Computed values

Within r2SCAN+rVV10, Y2GeSe (space group R-3m) is found to have a 4d-projected local density of states at the Fermi level per eV per yttrium atom of 0.15, a 4s-projected local density of states at the Fermi level per eV per germanium atom of 0.00, a 4p-projected local density of states at the Fermi level per eV per germanium atom of 0.17 and a 4p-projected local density of states at the Fermi level per eV per selenium atom of 0.041.
In experiments on unstrained AlN (wurtzite, P63mc), the refractive index is 2.2 (300 K). Within HSE06+BSE, w-AlN (uniaxial [0001] strain of -2%) is found to have a refractive index at λ = 589 nm from the Bethe–Salpeter equation of 2.219.
Within WC, the (010) surface of La2AgF8 (space group C2/m) (5.6 Å thick layer) is found to have an E_vac − E_F of 5.70 eV.
Within r2SCAN with HSE06 band edges, lanthanum at the tin position (La(Sn)) in Sn2O(SO4) (space group P-421c) (crystallographic site 8e, x/a = 0.01, y/b = 0.16, z/c = 0.13) (remark: further charges may be stable) is found to have a N_unpaired (q = +1) of 0.00 and a N_unpaired (q = 0) of 1.
Within r2SCAN with spin–orbit coupling, SrRuTaO6 (space group P312) is found to have an orbital moment per O atom (M ∥ c) of 0.003 μB and an orbital moment per O atom (M ∥ a) of 0.003 μB.
Within r2SCAN, Sc3RhGaAl2SnGe (space group Imm2) is found to have a N(E) within ~0.4 eV of E_F of 0.332 states/eV per atom and a ΔE relative to the Pm configuration of 5.879 meV/atom.
Holes in La2Pd2O5 (space group P42/m) was studied in r2SCAN with spin–orbit coupling (remark: The undoped crystal's own electrons and holes change the coefficient by 10 μV/K or more up to 10¹⁸ per cm³ at 900 K, and the second set's often at heavier doping and lower temperature too. Those values hang on the gap, and on giving electrons and holes the same relaxation time. r2SCAN usually makes a gap too narrow. HSE06 gives these bands a gap of 2.84 eV; The holes are so heavy that they may hop rather than move in bands, which the calculation assumes), where its S (900 K, doping 1e+18 cm⁻³) equals 735 uV/K, its S (900 K, doping 1e+19 cm⁻³) equals 627 uV/K, its S (900 K, doping 1e+20 cm⁻³) equals 430 uV/K and its S (900 K, doping 1e+21 cm⁻³) equals 234 uV/K.
Within HSE06 with spin–orbit coupling, holes in La2YSbO7 (space group Imma) is found to have a S (300 K, doping 1e+18 cm⁻³) of 556 uV/K, a S (300 K, doping 1e+19 cm⁻³) of 359 uV/K, a S (300 K, doping 1e+20 cm⁻³) of 176 uV/K and a S (300 K, doping 1e+21 cm⁻³) of 48 uV/K.
Within r2SCAN+rVV10, MgSn3Te4 (space group P4/mmm) is found to have a wavelength at the reflectance minimum of 520 nm and a dip reflectance of 52 %.
ZrIn2 (space group Pnma) was studied in r2SCAN, where its free-carrier plasma frequency equals 3.97 eV, its square root of the mean-square Fermi velocity equals 6.08 ×10⁵ m/s, its ρλ equals 20.9 ×10⁻¹⁶ Ω m², its minimum unscreened plasma frequency equals 3.61 eV, its highest plasma frequency ω_p in any direction equals 4.34 eV and its product of resistivity and electron mean free path along the most favourable axis equals 15.3 ×10⁻¹⁶ Ω m².
Within r2SCAN with spin–orbit coupling, Li5CuSe3 (space group C2/c) is found to have a depth of the split-off band below the valence-band maximum of 0.11 eV, a valence-band spin splitting of 0.00 meV, a linear-in-k valence-band spin-splitting parameter of 0.00 eV Å, a spin splitting Δ_CB of 0.00 meV and a spin-splitting strength α in the conduction band of 0.00 eV Å.
Within r2SCAN with spin–orbit coupling, holes in CaHf(PO4)2 (space group C2/m) is found to have a S (300 K, doping 1e+18 cm⁻³) of 761 uV/K, a S (300 K, doping 1e+19 cm⁻³) of 563 uV/K, a S (300 K, doping 1e+20 cm⁻³) of 364 uV/K and a S (300 K, doping 1e+21 cm⁻³) of 164 uV/K.
NpCuGe (space group P63/mmc) was studied in r2SCAN, where its formation enthalpy equals -0.55 eV per atom.
SrCaPd4 (space group F-43m) was studied in r2SCAN, where its real part ε_1 of the complex permittivity for 633 nm light equals -6.3 and its imaginary part of the dielectric constant at a wavelength of 633 nm equals 21.
La5Sc4Sn4 (space group I4/m) was studied in r2SCAN, where its V_zz(Sc) equals -1.54 ×10²¹ V/m², its EFG asymmetry parameter η at the Sc site equals 0.16, its Sc quadrupolar coupling magnitude equals 8.21 MHz, its max. NQR freq. (Sc) equals 1.76 MHz, its V_zz(Sn) equals -3.62 ×10²¹ V/m² and its EFG asymmetry parameter η at the Sn site equals 0.96.
Within r2SCAN+rVV10 with HSE06 band edges, aluminum at the tin position (Al(Sn)) in ordered Mg0.5Hg0.5SnAs2 (space group I-4) (2b site (0, 0, 0.5), under growth conditions most favorable to the defect) is found to have a formation energy E_f of the defect with charge 0 for a Fermi level at the top of the valence band of 0.89 eV and a formation energy E_f of the defect with charge -1 for a Fermi level at the top of the valence band of 0.90 eV.
LiSrPaSe4 (space group Imma) was studied in r2SCAN+rVV10, where its E above hull equals 44 meV/atom, its cohesion energy equals 4.74 eV per atom, its ρ equals 5.57 g/cm3 and its ΔE_f with SOC equals -1.720 eV per atom.
a-Mg0.8Si0.2O1.2 in contact with GaN was studied in r2SCAN (remark: a learned potential made the glass), where its density of the dielectric equals 2.799 g/cm3 and its electronic contribution to the insulator's dielectric constant equals 2.654.
Within r2SCAN, ε-Cu15Si4 is found to have a vibrational free energy at 50 K of 34 meV/atom, a vibrational free energy at 100 K of 31 meV/atom, a vibrational free energy at 200 K of 14 meV/atom, a vibrational free energy at 298 K of -14 meV/atom, a vibrational free energy at 600 K of -141 meV/atom and a vibrational free energy at 1000 K of -369 meV/atom.
A missing yttrium atom (v(Y)) in BaY2O4 (space group Pnma) (direct coordinates 0.07 0.25 0.39, Wyckoff symbol 4c) was studied in r2SCAN with HSE06 band edges (remark: further charges may be stable), where its N_unpaired (q = +1) equals 0.00, its N_unpaired (q = -2) equals 1 and its N_unpaired (q = -3) equals 0.00.
Within r2SCAN, HoCoC2 (space group Amm2) is found to have a N(E_F) of 0.35 per eV per atom.
PbSi4C (space group P3m1) was studied in BEEF-vdW, where its N(E) within ~0.4 eV of E_F equals 0.172 states/eV per atom.
Magnesium at the aluminum position (Mg(Al)) in titanite-type CaAlTaO5 was studied in r2SCAN with HSE06 band edges, where its N_unpaired (q = +2) equals 1, its N_unpaired (q = +1) equals 0.00, its N_unpaired (q = 0) equals 1 and its N_unpaired (q = -1) equals 0.00.
Within r2SCAN+rVV10 shifted to the HSE06 gap, Rb2Na2PuSe4 (space group C2/m) is found to have a long-wavelength index of refraction of 2.31, an optical dielectric constant of 5.35, a refractive index at a wavelength of 589 nm of 2.36, a long-wavelength birefringence of 0.231, a birefringence at 589 nm of 0.486 and a direct absorption onset at α = 1 μm⁻¹ of 1.45 eV.